With hybrid DFT (HSE06), we obtain for Cd4ZnTe5 [R3m] a computed least direct gap of 1.57 eV, a computed band gap with spin-orbit coupling of 1.27 eV and a computed least direct gap with spin-orbit coupling of 1.27 eV. As measured, Cd0.8Zn0.2Te (alloy, F-43m) has an optical gap of 1.57 eV (300 K, transmission cut-on energy, optical transmission).
Calculations on orthorhombic CoFeMn [Cmme] (2/2 superlattice) with DFT-PBEsol yield a volume of 10.8 Å³/atom.
With r2SCAN+rVV10, we obtain for orthorhombic Ca₃Cu₂ [Cmc2₁] an interband ε2 (3 eV) of 3.1 and an interband ε2 (5 eV) of 2.6.
With DFT (r2SCAN), we obtain for monoclinic Ca₂Pt₂Zn₃ [C2/m] an electrons per atom (filled shells, Pt 5d) of 9.5, a band centre from the Fermi level (filled shells, Pt 5d) of -3.30 eV, an electrons per atom (filled shells, Zn 3d) of 10 and a band centre from the Fermi level (filled shells, Zn 3d) of -7.33 eV.
With DFT (r2SCAN), we obtain for rock-salt ScN [Fm-3m] (+3% biaxial strain in the (110) plane, other dimensions held) a mean distance to the nearest neighbour of 2.283 Å, a shortest distance from Sc to its first shell of neighbours of 2.283 Å and a longest distance from Sc to its first shell of neighbours of 2.317 Å.
Calculations on Li2Ca6YMg2Co4MnSi8O32 [P1] with DFT (r2SCAN) yield an energy above competing phases of 45 meV/atom.
With DFT (r2SCAN), we obtain for orthorhombic B₄CaIr₆Y [Pmmm] an energy of formation of -0.70 eV/atom.
Calculations on rhombohedral Hf₄N₈ScZr₃ [R3̄m] with DFT (r2SCAN) yield a field gradient Vzz (Sc) of -0.33 ×10²¹ V/m², a field gradient's asymmetry (Sc) of 0.00, a quadrupole coupling size (Sc) of 1.77 MHz, a highest NQR line (Sc) of 0.379 MHz, a field gradient Vzz (Zr) of 0.57 ×10²¹ V/m² and a field gradient's asymmetry (Zr) of 0.94.
Calculations on triclinic MnO₇TeV₂ [P1̄] (for T = 600 K) with r2SCAN+U yield a lattice thermal conductivity of 2.6 W/(m K), an isotopically pure lattice thermal conductivity of 2.6 W/(m K), a lattice thermal conductivity in 100 nm grains of 2.0 W/(m K), a lattice thermal diffusivity of 0.88 mm²/s, an isochoric heat capacity of 2.90 MJ/(m³ K) and a heat capacity weighted anharmonic linewidth percent of frequency of 4.1.
With r2SCAN and r2SCAN+rVV10, we obtain for tetragonal B₄H₁₆LiY [P4̄2m] a highest polar longitudinal frequency of 2579 cm-1.
Calculations on marcasite-type CuSe₂ with DFT (r2SCAN) yield a permittivity at 633 nm (ε1) of 4.1 and a permittivity at 633 nm (ε2) of 6.0.
With PET-MAD-S 1.6 (machine-learned potential), we obtain for Hg4S3Se [P3m1] a bulk modulus of 52 GPa.
With r2SCAN with HSE06 band edges, we obtain for Al on Ge's site in Ge5Si11 [Cm] (site 2a at 0.87 0 0.06, in the growth that favours it most) a formation energy with Fermi level at valence band top (charge 0) of 0.90 eV and a formation energy with Fermi level at valence band top (charge -1) of 0.92 eV.
With hybrid DFT (HSE06), we obtain for orthorhombic NbRhTe₅ [Cmcm] a computed band gap with spin-orbit coupling of 0.00 eV.
With hybrid DFT (HSE06), we obtain for orthorhombic Cl₆Na₄Pb [Cmcm] a computed least direct gap of 5.38 eV, a computed band gap with spin-orbit coupling of 4.37 eV and a computed least direct gap with spin-orbit coupling of 4.50 eV.
Calculations on monoclinic GeO₄Ti (110) [C2/m] (thickness t = 10.5 Å) with MACE-MPA-0 (machine-learned potential) yield a surface energy of 0.57 J/m2.